According to PET-OMat-S (machine-learned potential), Mg₂BeZn₃Te₆ (No. 156) has a volume of the unit cell of 360.3 Å³ and a number of formula units Z of 1. According to PBE, KB2H7 (I-4) has a volume of the unit cell (Z = 4) of 452.8 Å³ and a volume per atom of 11.32 Å³. According to GFN1-xTB (tight binding), Al₂GaP₂As (No. 156) has a volume of the unit cell (6 atoms) of 131.6 Å³ and a volume per atom of 21.94 Å³. According to PET-OMat-S (machine-learned potential), B20 PtAl (No. 198) has a volume of the unit cell of 118.6 Å³ and a number of formula units Z of 4. According to rev-vdW-DF2, GeWSe4 (P2/m) has a volume of the unit cell (6 atoms) of 135.0 Å³ and a volume per atom of 22.49 Å³. According to r2SCAN, Ac₂AuSi (No. 38) has a volume of the unit cell (8 atoms) of 242.5 Å³. According to PBE, PbSnSTe (No. 160) has a volume of the unit cell (hexagonal axes, Z = 3) of 360.1 Å³. According to HISS, In₃AlAs₄ (No. 25) has a volume of the unit cell of 211.5 Å³ and a number of formula units Z of 1. At the rVV10 level, PaOBr₃ (No. 12) shows a volume of the unit cell (20 atoms) of 580.7 Å³ and a volume per atom of 29.03 Å³. According to r2SCAN, Nb14VW (P4/mmm) has a volume of the unit cell of 282.6 Å³ and a number of atoms in the cell of 16. According to r²SCAN+D3(BJ), Sn₂C₃ (No. 74) has a volume of the unit cell (Z = 4) of 387.0 Å³ and a volume per atom of 19.35 Å³. At the SOGGA level, SnCuGe (No. 216) shows a volume of the unit cell of 227.6 Å³ and a number of formula units Z of 4. According to HSE06, Li₂MgGe (No. 216) has a volume of the unit cell (16 atoms) of 262.4 Å³. At the r²SCAN+rVV10 level, FrBaSbS₄ (No. 11) shows a volume of the unit cell (Z = 2) of 467.2 Å³. At the r2SCAN level, Ga₃SbN₄ (No. 8) shows a volume of the unit cell (Z = 2) of 204.8 Å³. At the MS-PBEl level, Mg₂Pt₃As (No. 166) shows a volume of the unit cell (hexagonal axes) of 298.3 Å³ and a number of atoms in the cell of 18. At the r2SCAN level, Sc15VRu8Pt8 (F-43m) shows a volume of the unit cell of 2130 Å³, a number of formula units Z of 4 and a volume per atom of 16.64 Å³. According to PET-OMAD-S (machine-learned potential), Mg₄YSe₅ (No. 139) has a volume of the unit cell (Z = 2) of 425.7 Å³ and a volume per atom of 21.28 Å³. According to r2SCAN, GaAl₇Sb₈ (No. 156) has a volume of the unit cell of 470.2 Å³ and a number of atoms in the cell of 16. According to LDA, Sb₂S₃ (No. 166) has a volume of the unit cell (hexagonal axes) of 341.1 Å³ and a number of atoms in the cell of 15. At the PBEsol level, GeBiSbSe₄ (No. 119) shows a volume of the unit cell of 367.7 Å³, a number of atoms in the cell of 14 and a volume per atom of 26.27 Å³. According to r²SCAN+rVV10, CaSi5P5F2 (R3m) has a volume of the unit cell (hexagonal axes) of 1488 Å³, a number of formula units Z of 6 and a volume per atom of 19.08 Å³. At the PET-MAD-S 1.6 (machine-learned potential) level, PbSi7C2 (Cm) shows a volume of the unit cell of 348.0 Å³ and a number of formula units Z of 2. At the PBEsol level, Li₂CaGeO₄ (No. 121) shows a volume of the unit cell (Z = 2) of 172.4 Å³. According to LDA, ZrMoN2 (P-3m1) has a volume of the unit cell (4 atoms) of 42.27 Å³. According to r2SCAN, Al₃BO₆ (No. 31) has a volume of the unit cell (Z = 2) of 167.2 Å³. At the LDA level, TiTaAg₂ (No. 10) shows a volume of the unit cell of 64.73 Å³ and a number of formula units Z of 1. At the PET-OMat-S (machine-learned potential) level, cubic perovskite SrMnO₃ shows a volume of the unit cell (5 atoms) of 58.31 Å³. At the Tersoff (force field) level, Si-I shows a volume of the unit cell (8 atoms) of 160.3 Å³. According to PBEsol, Pt4Ge (P4/mbm) has a volume of the unit cell of 600.4 Å³, a number of atoms in the cell of 40 and a volume per atom of 15.01 Å³. According to r2SCAN, GaPO₄ (No. 82) has a volume of the unit cell (12 atoms) of 178.4 Å³ and a volume per atom of 14.87 Å³. At the PBEsol level, Ge₃C (No. 156) shows a volume of the unit cell of 135.8 Å³ and a number of formula units Z of 2.